DFT results

formula	space group	functional	remark	result
monoclinic Pt4Ag2Se5S	Cm	PET-OMat-S+D3(BJ) (machine-learned potential)	-	volume of the unit cell (24 atoms) 469.9 Å³; volume per atom 19.58 Å³
monoclinic AgCuSnTe3	P21/m	PET-OMAD-S (machine-learned potential)	-	volume of the conventional unit cell 303.5 Å³; number of atoms in the cell 12
chalcopyrite CuInS2	-	SCAN	-	unit cell volume (Z = 4) 337.0 Å³
monoclinic Ga2Al3P5	Cm	GFN1-xTB (tight binding)	-	volume of the conventional unit cell (20 atoms) 436.3 Å³
Zn3In2S6	P3m1	B3LYP	-	unit cell volume 251.7 Å³; number of formula units Z 1
tetragonal Ag2MnCl4	I-4	HSE06	-	unit cell volume 408.7 Å³; number of atoms in the cell 14; volume per atom 29.19 Å³
tetragonal BaSr2In2O6	I4/mmm	r2SCAN	-	unit cell volume (Z = 2) 362.8 Å³
tetragonal Ba2NbZrO6	P4/mmm	SevenNet-0 (machine-learned potential)	-	conventional cell volume (Z = 1) 149.2 Å³
tetragonal CaNiO2	P4/mmm	r2SCAN-L	-	conventional cell volume 45.42 Å³; number of atoms in the cell 4; volume per atom 11.36 Å³
rhombohedral Se	R-3m	vdW-DF2	-	cell volume (hexagonal axes) 183.8 Å³; number of atoms in the cell 6
monoclinic Cd4SeTe3	Cm	bond-order (force field)	-	conventional cell volume 517.1 Å³; number of formula units Z 2
tetragonal GaSb	I-4m2	PET-OMAD-S (machine-learned potential)	-	conventional cell volume (4 atoms) 91.48 Å³
tetragonal SrCdVO4	I4mm	PET-OMat-S (machine-learned potential)	doubtful: it relaxed to a cell whose proportions differ from the given one's by over 8%	unit cell volume (14 atoms) 184.9 Å³; volume per atom 13.20 Å³
tetragonal SrSi2	-	HSE06	-	conventional cell volume 270.7 Å³; number of formula units Z 4
trigonal Ba2PtOsN2	P-3m1	r2SCAN+rVV10	-	unit-cell volume (6 atoms) 156.4 Å³
AlAs	-	PET-MAD-S 1.6 (machine-learned potential)	-	conventional cell volume (Z = 4) 183.4 Å³; volume per atom 22.93 Å³
tetragonal Mn2B	I4/mcm	vdW-DF2	-	volume of the unit cell 109.8 Å³; number of formula units Z 4
tetragonal Ni2Pd3Cu2Au	P4mm	r2SCAN	-	unit cell volume (8 atoms) 106.8 Å³
tetragonal CrFeZnAl	P4mm	PBE+rVV10L	-	cell volume 52.95 Å³; number of formula units Z 1; volume per atom 13.24 Å³
monoclinic Cu3Mn2VO6	Cm	PBE+U	-	unit-cell volume (Z = 4) 580.3 Å³
simple cubic P	-	r2SCAN+D3(BJ)	doubtful	cell volume V (1 atom) 14.13 Å³
CsSn2AsBr2	P-6m2	PBE	-	unit cell volume (Z = 1) 207.6 Å³
cubic Zr3Mg	Pm-3n	LDA	-	unit cell volume (8 atoms) 170.6 Å³; volume per atom 21.33 Å³
cubic Li2AuSn	F-43m	PBEsol	-	unit cell volume 266.7 Å³; number of atoms in the cell 16
tetragonal Ca2YW2O8(AsO4)	I41/a	r2SCAN	-	volume of the unit cell (Z = 4) 898.6 Å³
tetragonal CoPt2Ni9	P4/mmm	SevenNet-0 (machine-learned potential)	-	unit cell volume 140.4 Å³; number of atoms in the cell 12; volume per atom 11.70 Å³
trigonal NbMoN2	P3m1	SevenNet-l3i5 (machine-learned potential)	-	unit cell volume (8 atoms) 85.54 Å³; volume per atom 10.69 Å³
triclinic SrCo(PO4)2	P-1	r2SCAN+U	-	unit cell volume (Z = 2) 317.3 Å³; volume per atom 13.22 Å³
orthorhombic W2Mo	Fmmm	r2SCAN	-	unit cell volume 190.7 Å³; number of formula units Z 4
TiNbGaC	P-6m2	r2SCAN	-	unit cell volume (Z = 2) 111.5 Å³
TiMo2B4	Immm	LAK	-	cell volume (Z = 2) 136.3 Å³
YSe2	P42/mnm	MACE-MPA-0 (machine-learned potential)	-	conventional cell volume (6 atoms) 190.5 Å³